Calculated properties

WMoTe₂Se₂ (P6̄m2), Nb substitutional on W (Nb_W), at the defect's most favorable μ limit
functional: r²SCAN+rVV10 with HSE06 band edges
formation energy with Fermi level at valence band top (charge 0): -0.09 eV
formation energy with Fermi level at valence band top (charge -1): -0.01 eV

AsO2 (Pnma), O vacancy, site 4c at 0.41 0.25 0.44, in the growth that favours it most
functional: r²SCAN+rVV10 with HSE06 band edges
remark: further charges may be stable; From another starting structure this defect rearranged the whole cell, so a lower form exists, its energies are upper limits, and its levels may be wrong
formation energy with Fermi level at valence band top (charge 0): 0.33 eV

aluminum arsenide (AlAs), Al antisite on the As site (Al_As), at the defect's most favorable μ limit
functional: r²SCAN with HSE06 band edges
formation energy with Fermi level at valence band top (charge +2): 2.19 eV
formation energy with Fermi level at valence band top (charge +1): 2.38 eV
formation energy with Fermi level at valence band top (charge 0): 3.10 eV
formation energy with Fermi level at valence band top (charge -1): 4.17 eV
formation energy with Fermi level at valence band top (charge -2): 6.00 eV

CdZnTe₂ (P3m1), Te vacancy (V_Te), 1b site (1/3, 2/3, 0.85), under the growth conditions most favorable for the defect
functional: r²SCAN+rVV10 with HSE06 band edges
remark: further charges may be stable
formation energy with Fermi level at valence band top (charge +2): 0.54 eV
formation energy with Fermi level at valence band top (charge 0): 0.95 eV
formation energy with Fermi level at valence band top (charge -1): 2.67 eV
formation energy with Fermi level at valence band top (charge -2): 4.09 eV

Sr₂Hf₃O₈ (C2/m), native O interstitial (Oᵢ), at the defect's most favorable μ limit
functional: r²SCAN with HSE06 band edges
formation energy with Fermi level at valence band top (charge +2): 0.43 eV
formation energy with Fermi level at valence band top (charge +1): 0.99 eV
formation energy with Fermi level at valence band top (charge 0): 1.91 eV
formation energy with Fermi level at valence band top (charge -1): 4.54 eV
formation energy with Fermi level at valence band top (charge -2): 8.05 eV

calcium magnesium silicide (CaMgSi) (Pnma), La substitutional on Ca (La_Ca), at the defect's most favorable μ limit
functional: r²SCAN with HSE06 band edges
formation energy with Fermi level at valence band top (charge +1): 0.06 eV
formation energy with Fermi level at valence band top (charge 0): 0.34 eV

calcite-type InBO3 (R-3c), N on O's site, in the growth that favours it most
functional: r²SCAN with HSE06 band edges
formation energy with Fermi level at valence band top (charge 0): 2.39 eV
formation energy with Fermi level at valence band top (charge -1): 5.25 eV

In₂GaF₅ (C2/c), Mg substitutional on Ga (Mg_Ga), at the defect's most favorable μ limit
functional: r²SCAN+rVV10 with HSE06 band edges
remark: further charges may be stable
formation energy with Fermi level at valence band top (charge -1): 1.85 eV

β-RbSmMo₂O₈, F substitutional on O (F_O), Wyckoff 8d, x = 0.24, y = 0.41, z = 0.68, optimal growth conditions for forming this defect
functional: r²SCAN with HSE06 band edges
formation energy with Fermi level at valence band top (charge +1): -2.45 eV
formation energy with Fermi level at valence band top (charge 0): 1.38 eV

Cd3(AsO4)2 (P21/c), interstitial Cd, in the growth that favours it most
functional: r²SCAN with HSE06 band edges
remark: further charges may be stable
formation energy with Fermi level at valence band top (charge +2): -4.74 eV
formation energy with Fermi level at valence band top (charge +1): -1.39 eV
formation energy with Fermi level at valence band top (charge 0): 2.08 eV

alpha-PbO2-type tin dioxide (Pbcn), Co substitutional on Sn (Co_Sn), at the defect's most favorable μ limit
functional: r²SCAN with HSE06 band edges
remark: further charges may be stable
formation energy with Fermi level at valence band top (charge +1): 0.73 eV
formation energy with Fermi level at valence band top (charge 0): 2.02 eV
formation energy with Fermi level at valence band top (charge -1): 4.25 eV
formation energy with Fermi level at valence band top (charge -2): 7.83 eV

La4Bi2S9 (Pnma), F on S's site, site 4c at 0.5 0.25 0.61, in the growth that favours it most
functional: r²SCAN+rVV10 with HSE06 band edges
formation energy with Fermi level at valence band top (charge +1): -0.09 eV
formation energy with Fermi level at valence band top (charge 0): 1.41 eV
formation energy with Fermi level at valence band top (charge -1): 2.51 eV